DFT results

crystal; space group; functional; remark; magnetic moment [μB/formula unit]
hexagonal Ca3Cu8Sn4; P63mc; r2SCAN; -; 0.00
orthorhombic cuprous chromite; Cmcm; DD-r²SCANH; -; 0.00
CuFeCrO3; Cmcm; r²SCAN+U; the magnetic order is undecided; 4.15
rhombohedral Ce2Mn8Al9; R-3m; r2SCAN; -; 25.5
tetragonal Li2SrZrF8; I-4; r2SCAN; -; 0.00
La12Y11AlO24(O2)12; Cm; r2SCAN; -; 0.00
cubic triiron silicide; Fm-3m; r2SCAN; -; 6.53
Mg3Nb2O8; C2/m; r²SCAN+rVV10; -; 0.00
CoPt2Ni5; Cmmm; r2SCAN; another spin order may be lower; 6.63
Chevrel-phase SnMo6S8; -; r²SCAN+rVV10; -; 0.00
tetragonal TaGa2Al; I4/mmm; r2SCAN; -; 0.00
trigonal La6Rh2Ag; P-31m; r2SCAN; -; 0.00
triclinic Co4Si; P-1; r2SCAN; -; 6.16
MnF4; Pnma; r²SCAN+U+rVV10; -; 0.00
orthorhombic V2TlO5; Pmn21; r2SCAN; another spin order may be lower; 1.00
cubic MnCo2; Fd-3m; TM; -; 6.93
KZr2O3; P63/mmc; r2SCAN; -; 0.00
B2TeF6; P3121; r²SCAN+rVV10; -; 0.00
tetragonal Sr2Al7Ge; P4/mmm; r2SCAN; -; 0.00
Gd3As2Bi; P-3m1; PBEsol; another spin order may be lower; 20.94
cubic plutonium monoselenide; Pm-3m; r2SCAN; another spin order may be lower; 6.0
orthorhombic SrCr6Ge6; Amm2; r2SCAN; -; 0.00
hexagonal DyBeSi; P63/mmc; r2SCAN; 4f moments left out; 0.00
YCoNi; Imma; r2SCAN; -; 0.00